Calculations on Hf2MoPd (space group P4/mmm, tetragonal) with PET-OMat-S (machine-learned potential) yield a C44 of 46.88 GPa, a ν (Hill average) of 0.347, a vL (polycrystal) of 4.136 km/s, a S-wave velocity of the polycrystalline material of 2.000 km/s and an elastic Debye temperature θD of 254.3 K.